First-principles data

tetragonal La2Pd4Si3P in No. 99 by DFT (r2SCAN) → minimum over directions of the phonon-limited resistivity ρ at 300 K (r2SCAN, with SOC correction if any) 16.08 uOhm cm